crystal, space group, system, method, remark, result
stannite CdCu2SiTe4, -, "Sc dopant on a Cu site, 1 out of 8", DFT-PBEsol, "doubtful: the moment doesn't fit the electron count, so bands are partly filled on this k-mesh", total magnetization of the cell 0.519 Bohr magnetons; highest spin moment of any atom 0.225 Bohr magnetons
CrF6La, Fm-3m, "neutral Cr-on-La antisite, supercell of 32 atoms", DFT (LDA), doubtful, total magnetization of the cell 9 Bohr magnetons; highest spin moment of any atom 3.015 Bohr magnetons
thortveitite-type indium disilicate, -, "Pb dopant on an In site, 1 out of 6", AM05, -, total magnetization of the cell 0.987 Bohr magnetons; highest spin moment of any atom 0.249 Bohr magnetons
rock-salt InN, Fm-3m, "Fe substituting for In, 1 in 16", TASK, -, total magnetization of the cell 5 Bohr magnetons; highest spin moment of any atom 4.086 Bohr magnetons
chalcopyrite BCuS2, -, "C dopant on a B site, 1 out of 10", DFT-PBEsol, -, total magnetization of the cell 1 Bohr magnetons; highest spin moment of any atom 0.189 Bohr magnetons
double perovskite strontium aluminum niobate, -, "Sn dopant on a Nb site, 1 out of 4", DFT-r2SCAN, doubtful, total magnetization of the cell 0.330 Bohr magnetons; highest spin moment of any atom 0.030 Bohr magnetons
Cs2SnSb2, C2/c, "neutral Sb vacancy, 30-atom cell", DFT-PBEsol, -, total magnetization of the cell 1 Bohr magnetons; highest spin moment of any atom 0.097 Bohr magnetons
Bi2O4Sr, C2/m, "P dopant on an O site (site 2 of 4), 1 out of 16", r2SCAN+rVV10, -, total magnetization of the cell 1 Bohr magnetons; highest spin moment of any atom 0.524 Bohr magnetons
NbTe4, C2/c, "Fe substituting for Nb, 1 in 6", DFT-PBEsol, "doubtful: the moment doesn't fit the electron count, so bands are partly filled on this k-mesh", total magnetization of the cell 3.23 Bohr magnetons; highest spin moment of any atom 2.823 Bohr magnetons
calcium hexafluoroplatinate (CaPtF6), R-3, "Al dopant on a Pt site, 1 out of 4", N12, doubtful, total magnetization of the cell 0.074 Bohr magnetons; highest spin moment of any atom 0.028 Bohr magnetons
CaITeTl, R3m, "neutral I self-interstitial, supercell of 28 atoms", r2SCAN+rVV10, doubtful, total magnetization of the cell 0.222 Bohr magnetons; highest spin moment of any atom 0.068 Bohr magnetons
NbNiSi2, P4/nmm, "neutral Si-on-Nb antisite, supercell of 32 atoms", DFT-HSE06, doubtful, total magnetization of the cell 5.186 Bohr magnetons